First-principles data

DFT (r2SCAN) predicts that the (011) facet of AgAlSSe [I212121] (outermost layer S, subsurface Al, from the bulk band edges) has a surface ionization energy of 6.27 eV.
r2SCAN+rVV10 gives the (11-20) facet of Ga3InMg4Sb4Se4 [P3m1] a surface ionization energy of 4.55 eV.
hybrid DFT (HSE06) predicts that the (100) facet of lanthanum zirconium sulfide La2ZrS5 [Pnma] (outermost layer S, subsurface S and 2 La, from the bulk band edges) has a surface ionization energy of 5.01 eV.
HSE06+D3(BJ) gives the (010) facet of CLaO [C2/m] (5.9 Å film) a surface ionization energy of 5.11 eV.
hybrid DFT (HSE06) predicts that the (11-20) facet of barium zinc fluoride BaZn2F6 [P-31m] (outermost layer 2 F, subsurface F, from the bulk band edges) has a surface ionization energy of 9.13 eV.
DFT (r2SCAN) predicts that the (11-20) surface of K3(CO3)F [R-3c] (ending in 2 K over O, from the bulk band edges) has a surface ionization energy of 3.78 eV.
DFT (r2SCAN) gives the (100) facet of copper zinc oxide Cu2ZnO4 [Fd-3m] (outermost layer half a plane of Zn, subsurface 2 O, from the bulk band edges) a surface ionization energy of 6.10 eV.
hybrid DFT (HSE06) gives the (0001) facet of rhombohedral neodymium oxide fluoride [R-3m] (6.5 Å film) a surface ionization energy of 6.75 eV.
hybrid DFT (HSE06) predicts that the (20-1) facet of S6SnTe2 [C2/m] (outermost layer 2 S, subsurface S, from the bulk band edges) has a surface ionization energy of 6.27 eV.
r2SCAN+rVV10 gives the (100) facet of F18P2SrXe3 [C2/m] (outermost layer 3 F, subsurface F, 2 Xe, F, 2 Xe, F (out of 3 F) and F, from the bulk band edges) a surface ionization energy of 8.89 eV.
r2SCAN+rVV10 predicts that the (100) facet of rubidium strontium chloride RbSrCl3 [Pm-3m] has a surface ionization energy of 6.64 eV.
r2SCAN+rVV10 gives the (110) facet of K2AgBi intermetallic [Cmcm] (outermost layer K, subsurface Bi, from the bulk band edges) a surface ionization energy of 2.82 eV.
r2SCAN+rVV10 gives the (11-2) facet of Ba6S3Se2Te [C2/m] (outermost layer Ba, subsurface Ba4TeSe2S3, from the bulk band edges) a surface ionization energy of 4.39 eV.
hybrid DFT (HSE06) gives the (010) facet of strontium rhodium fluoride Sr2RhF8 [C2/m] (outermost layer 2 F, subsurface Sr2RhF4, from the bulk band edges) a surface ionization energy of 8.70 eV.
r2SCAN+U gives the (20-1) facet of Co2O3 (cobalt sesquioxide) [C2/m] a surface ionization energy of 7.05 eV.
hybrid DFT (HSE06) predicts that the (0001) facet of InLaOP [R-3m] (outermost layer O, subsurface La, from the bulk band edges) has a surface ionization energy of 3.66 eV.
r2SCAN+rVV10 predicts that the (010) surface of BiTe2Br4 [P-1] (ending in Te over Br, from the bulk band edges) has a surface ionization energy of 6.30 eV.
DFT (r2SCAN) predicts that the (110) facet of B3Ge [Imma] (outermost layer B, subsurface 2 B, from the bulk band edges) has a surface ionization energy of 4.98 eV.
DFT (r2SCAN) gives the (100) facet of calcium tantalum oxide Ca4Ta6O19 [I23] a surface ionization energy of 7.08 eV.
DFT (r2SCAN) gives the (110) facet of BCaN3Sr2 [P4/mmm] a surface ionization energy of 2.61 eV.
hybrid DFT (HSE06) predicts that the (11-20) facet of NaTb(SO4)2·H2O [P3121] (outermost layer 2 O, subsurface 2 O and 2 O, from the bulk band edges) (remark: 4f levels left out) has a surface ionization energy of 8.91 eV.
r2SCAN+rVV10 predicts that the (001) facet of CuInSTe [I212121] (outermost layer half a plane of Te, subsurface In, from the bulk band edges) has a surface ionization energy of 4.41 eV.
hybrid DFT (HSE06) gives the (010) facet of AgInSTe [Cc] (outermost layer Ag, subsurface InTeS, from the bulk band edges) a surface ionization energy of 5.79 eV.
hybrid DFT (HSE06) predicts that the (010) facet of double perovskite BiLuO6Sr2 (11.9 Å film) has a surface ionization energy of 6.48 eV.
hybrid DFT (HSE06) predicts that the (11-20) facet of zinc hafnium nitride ZnHfN2 [R-3m] (8.3 Å film) has a surface ionization energy of 4.72 eV.
DFT (r2SCAN) gives the (010) facet of AsIn4NP2 [Cm] (4.0 Å film) a surface ionization energy of 5.64 eV.
hybrid DFT (HSE06) gives the (011) facet of MnO11P3Sr2 [P21/c] (outermost layer SrO4, subsurface O, from the bulk band edges) a surface ionization energy of 7.75 eV.
hybrid DFT (HSE06) gives the (001) facet of CaMoO4 (calcium molybdenum oxide) [C2/m] (outermost layer O, subsurface Mo, from the bulk band edges) a surface ionization energy of 8.98 eV.
DFT (r2SCAN) gives the (111) facet of Mg6S5Se [C2/m] (outermost layer Mg2S2, subsurface Mg2SeS, from the bulk band edges) a surface ionization energy of 5.60 eV.
rSCAN gives the (101) facet of TlSe-type thallium indium telluride [I4/mcm] (10.8 Å film) a surface ionization energy of 4.88 eV.
hybrid DFT (HSE06) gives the (111) surface of Ca3ZnO4 [P4/mmm] (ending in half a plane of CaO over CaO and ZnO, from the bulk band edges) a surface ionization energy of 4.87 eV.
hybrid DFT (HSE06) predicts that the (120) surface of Cu2MnGeS4 [Pmn21] (ending in CuS over MnS and S, from the bulk band edges) has a surface ionization energy of 5.71 eV.